First-principles data

Cu at an interstitial site (Cu_{i}) in monoclinic Hf3Ge2SiO12 in No. 15 was studied in the study of a defect (r2SCAN, against HSE06's band edges), where its defect's formation energy in mid-gap, under the growth that favours it equals 4.19 eV and its mid-gap cost of interstitial Cu from its element equals 4.19 eV.
Ga on C's site in Ag2Zn(CO3)2 in R-3 was studied in the study of a defect (r2SCAN, against HSE06's band edges, with one trapped carrier's self-interaction removed), where its defect's formation energy in mid-gap, under the growth that favours it equals 2.55 eV.
Within the study of a defect (r2SCAN, against HSE06's band edges), interstitial Ni in Zn2TaN3 in Cmc21 is found to have a defect's formation energy in mid-gap, under the growth that favours it of 3.34 eV and an interstitial's formation energy in mid-gap, from its element of 2.24 eV.
Within the study of a defect (r2SCAN, against HSE06's band edges), H at an interstitial site (H_{i}) in cubic AgBC4N4 in No. 215 is found to have a defect's formation energy in mid-gap, under the growth that favours it of 1.63 eV.
Within the study of a defect (r2SCAN, against HSE06's band edges), Cu on Sc's site in La3Sc5O12 in Ia-3d is found to have a defect's formation energy in mid-gap, under the growth that favours it of 0.26 eV.
S-site P (P_{S}) in tetragonal Zn4AlAsS4 in No. 82 was studied in the study of a defect (r2SCAN, against HSE06's band edges), where its defect's formation energy in mid-gap, under the growth that favours it equals 0.29 eV.
Within the study of a defect (r2SCAN, against HSE06's band edges), Hf-site Sr (Sr_{Hf}) in HfZrO4 in No. 115 is found to have a defect's formation energy in mid-gap, under the growth that favours it of 0.43 eV.